Compound, Symmetry, Theory, Vibrational entropy (50 K) [J/(mol K)], Vibrational entropy (100 K) [J/(mol K)], Vibrational entropy (200 K) [J/(mol K)], Vibrational entropy (298 K) [J/(mol K)], Vibrational entropy (600 K) [J/(mol K)], Vibrational entropy (1000 K) [J/(mol K)], expt.
α-lead(II) orthovanadate (Pb3V2O8), -, DFT (r2SCAN), 64, 144, 273, 368, 566, 723, Pb3V2O8 (P21/c): standard entropy = 354 J/(mol K) (298 K)
Cu3Mo2O9, "P-1, #2", DFT (r2SCAN), 32, 95, 216, 312, 518, 686, -
RbAgThSe3, "Cmcm, #63", r2SCAN+rVV10, 46.8, 115.2, 206.4, 263.4, 366.6, 442.8, -
hexagonal lanthanum(III) oxide (La2O3), "P-3m1, #164", DFT (r2SCAN), 12.0, 39.0, 91.5, 132.0, 212.0, 274.5, standard entropy = 30.4 cal/(mol K) (298 K)
disodium tetrafluoroberyllate (Na2BeF4), "P2_1/c, #14", DFT (r2SCAN), 11.2, 44.1, 109.2, 161.0, 267.4, 352.1, -
NaHg2O2I, "P6_222, #180", DFT (r2SCAN), 48.0, 102.6, 177.0, 228.0, 325.8, 400.8, -
Ga2SbP, P-4m2, r2SCAN+rVV10, 15.2, 43.6, 92.4, 127.6, 194.0, 244.4, -
EuCu2Ge2, "I4/mmm, #139", DFT (r2SCAN), 22.5, 69.5, 140.5, 187.0, 272.5, 335.5, -
NaTl2RhF6, Fm-3m, DFT (r2SCAN), 62, 139, 257, 341, 504, 628, -
ordered Mg0.75Hg0.25S, "Pmn2_1, #31", DFT (r2SCAN), 8.2, 20.4, 42.6, 59.6, 92.2, 117.2, -
half-Heusler ScPdSb, -, DFT (r2SCAN), 9.3, 33.9, 74.7, 102.3, 153.3, 191.1, -
L12 Ag3In, -, DFT (r2SCAN), 33.2, 83.2, 146.4, 185.2, 254.0, 305.2, -